Computed values

Calculations on Tl$_2$BaWF$_8$ (P$\bar{1}$) with r²SCAN+U yield an average Bader charge of Tl of 0.88 e, an average Bader charge of Ba of 1.74 e, an average Bader charge of W of 2.74 e and an average Bader charge of F of -0.78 e.

Calculations on η-Ti$_4$Cu$_2$O with r²SCAN (remark: the magnetic order is undecided) yield a maximum magnetic moment on an individual atom of 0.38 μB, a saturation magnetization of 0.28 T, a magnitude of the spin polarization at the Fermi level of 23 % and an energetic preference for ferromagnetism over the lowest-lying alternative ordering of 3 meV per magnetic atom.

Calculations on MgCdTe$_2$ (I$\bar{4}$2d) with PET-OMAD-S (machine-learned potential) yield a B$_0$ of 38 GPa.

With r²SCAN+U, we obtain for Bi$_2$MnCrO$_6$ (P1) a minimum Mn–O interatomic distance of 1.92 Å, a minimum Cr–O interatomic distance of 1.96 Å and a minimum Bi–O interatomic distance of 2.24 Å.

Calculations on Y$_2$IrCuC (P4/mmm) with r²SCAN yield an unscreened plasma energy of the conduction electrons of 3.96 eV, a minimum principal-axis bare plasma energy ħω_p,min of 3.86 eV, an energy of the lowest-lying plasmon of 11.35 eV, a solar absorptance of an opaque sample of 50 %, a daylight transmittance of a 10 nm film of 33 % and a hyperbolic spectral bandwidth Δ(ħω) of 0.00 eV.

Calculations on BiCrSe$_3$ (P2$_1$/m) (at T = 600 K) with r²SCAN+rVV10 yield a size of cubic forces relative to harmonic forces in per cent for classical thermal motion of 25, a percentage contribution of four-phonon processes to the scattering of heat-carrying phonons of 8 and a percent of lattice heat conduction due to interband phonon tunneling of 5.

With r²SCAN, we obtain for La3Fe2Al3 (C2/m) an elastic constant C$_{11}$ of 103 GPa, an elastic constant C$_{12}$ of 55.2 GPa, an elastic constant C$_{13}$ of 3.7 GPa, an elastic constant C$_{22}$ of 105 GPa, an elastic constant C$_{23}$ of 44.9 GPa and an elastic constant C$_{33}$ of 99.4 GPa.

Calculations on Na2CeAg2S4 (C2/m) with r²SCAN yield an electron occupation of the 4d subshell per silver atom of 9.8, an occupied Ag 4d band centre relative to the VBM of -3.60 eV, an electron occupation of the 5d subshell per cerium atom of 2.2, an electron occupation of the 4f subshell per cerium atom of 1.0, an occupied Ce 4f band centre relative to the VBM of -1.04 eV and an electron occupation of the 3p subshell per sulfur atom of 4.8.

Calculations on RbCeS$_2$Cl (P2$_1$/m) with HSE yield a calculated bandgap of 2.26 eV.

With r²SCAN with spin–orbit coupling, we obtain for Ba$_2$CaSnTe$_4$ (P2/m) a thermopower S (undoped, best-conducting direction, 900 K) of -649 μV K⁻¹, a S (undoped, second-best conducting axis, 900 K) of -592 μV K⁻¹ and a thermopower S at 900 K (undoped, direction of third-highest electrical conductivity) of -776 μV K⁻¹.

Calculations on Ti$_3$Fe$_2$Ag (P4/mmm) with r²SCAN yield a net spin moment of 0.00 μ_B/atom.

Calculations on Cs$_2$InSbI$_6$ (R$\bar{3}$) with r²SCAN+rVV10 yield a mean atoms-in-molecules (AIM) basin volume for Cs of 45.2 Å3, a mean atoms-in-molecules (AIM) basin volume for In of 24.6 Å3, a mean atoms-in-molecules (AIM) basin volume for Sb of 23.6 Å3 and a mean atoms-in-molecules (AIM) basin volume for I of 53.1 Å3.

With r²SCAN, we obtain for Na$_2$PbSnF$_6$ (R3) an energy above the hull (EAH) of 36 meV/atom, a cohesive energy of 4.01 eV/atom, a mass per unit volume of 5.09 g/cm3 and a formation enthalpy with spin-orbit coupling of -2.618 eV/atom.

With r²SCAN, we obtain for ZrCuGe (Pnma) a minimum Cu–Ge interatomic distance of 2.41 Å and a minimum Zr–Ge interatomic distance of 2.81 Å.

With r²SCAN, we obtain for Mn$_{11}$Si$_8$ (Pnma) a shear modulus of 92 GPa and a Young's modulus of 226 GPa.

Calculations on amorphous 59.4HfO$_2$–36.5SiO$_2$–4.2Ta$_2$O$_5$ (mol%) with r²SCAN+rVV10 (remark: a learned potential made the glass) yield a mass density ρ$_m$ of 6.690 g/cm3, a Young's modulus of 106.107 GPa, an average number of nearest neighbors per cation of 5.365, a mean bond distance of 1.965 Å and a formation energy per atom (E$_{form}$) of -3.364 eV/atom.

With HSE06 with spin–orbit coupling, we obtain for hole transport in hafnium titanate (I$\bar{4}$m2) a thermopower S with 1e+18 carriers/cm³ at 900 K of 830 μV K⁻¹, a thermopower S with 1e+19 carriers/cm³ at 900 K of 632 μV K⁻¹, a thermopower S with 1e+20 carriers/cm³ at 900 K of 434 μV K⁻¹ and a thermopower S with 1e+21 carriers/cm³ at 900 K of 243 μV K⁻¹.

Calculations on YbAuIn (P$\bar{6}$2m) with r²SCAN yield a principal EFG component V$_{zz}$ at the In site of -4.85 ×10²¹ V/m², an In-site field-gradient asymmetry parameter of 0.14, an unsigned quadrupole coupling constant (QCC) of In of 90.5 MHz and a highest In NQR frequency of 15.1 MHz.

With r²SCAN, we obtain for Pd$_4$AuHgAs (P4/mmm) a Fermi-level density of states of 0.20 per eV per atom.

With GGA-PBEsol, we obtain for 2H-CuAlO2 (P63/mmc) (+0.8% biaxial strain in the (10-10) plane) an E(ε) − E(0) of 1.558 meV/atom and an average in-plane stress (tensile positive) of 3.760 GPa.

Calculations on mobile electrons in Li$_2$TaNbO$_6$ (R3) with PBEsol on HSE06 bands with spin–orbit coupling (remark: The mobility isn't shown to be converged with the carriers' mesh of wavevectors; The conductivity mass isn't shown to be converged with the carriers' mesh of wavevectors) yield a m*$_{cond}$ ∥ a at T = 300 K of 2.2 m_0 and a m*$_{cond}$ (∥ c, 300 K) of 1.2 m_0.

Calculations on Ga3AlBAs5 (Imm2) with GFN1-xTB (tight binding) yield a minimum optical phonon frequency ω$_{min}$ at the Γ point (imaginary modes negative) of 37.21 cm⁻¹.

Calculations on La$_3$Al$_2$Sn$_3$ (Cmcm) with r²SCAN yield a net spin moment of 0.11 μ_B/atom.

With r²SCAN, we obtain for LaSc$_2$Ge$_4$ (Immm) an elastic constant C$_{44}$ of 30.4 GPa, an elastic constant C$_{55}$ of 31.4 GPa and an elastic constant C$_{66}$ of 66.6 GPa.